DFT results

PET-MAD-S 1.6 (machine-learned potential) gives CaSe (R3m) a unit cell volume (hexagonal axes, 12 atoms) of 318.2 Å³. r2SCAN predicts that ZrTi3C2 (P-3m1) has a unit cell volume of 172.4 Å³ and a number of formula units Z of 2. PBEsol predicts that trigonal PdPtSb₂ (P3̄m1) has a unit cell volume of 81.52 Å³ and a number of formula units Z of 1. r2SCAN gives tetragonal Pd₁₂PtCu₃ (P4/mmm) a unit-cell volume (16 atoms) of 229.9 Å³ and a volume per atom of 14.37 Å³. r2SCAN gives monoclinic TaNb₃Ru (Cm) a volume of the unit cell of 169.7 Å³ and a number of formula units Z of 2. PBEsol gives AlSb a unit cell volume (8 atoms) of 232.7 Å³ and a volume per atom of 29.09 Å³. PBEsol gives Ca2HfZrSb4 (P2/m) a cell volume V of 215.8 Å³, a number of formula units Z of 1 and a volume per atom of 26.97 Å³. r2SCAN gives Sr2NiGe3 (Fmmm) a conventional cell volume of 1131 Å³, a number of atoms in the cell of 48 and a volume per atom of 23.57 Å³.